Ge2Si3 (space group C2/m) | PET-OMat-S (machine-learned potential) | conventional cell volume: 432.3 Å³ | number of formula units Z: 4 | volume per atom: 21.62 Å³
Zn2Ga2S2Se3 (space group P-3m1) | HSE06+D3(BJ) | unit cell volume (Z = 1): 184.0 Å³
Cs4TlSb3 (cesium thallium antimonide) (space group Pmm2, #25) | PET-MAD-S 1.6 (machine-learned potential) | unit cell volume (Z = 1): 385.5 Å³
Na2PdSnF8 (sodium palladium tin fluoride) (space group P-1, #2) | DFT (r2SCAN) | unit cell volume: 171.0 Å³ | number of atoms in the cell: 12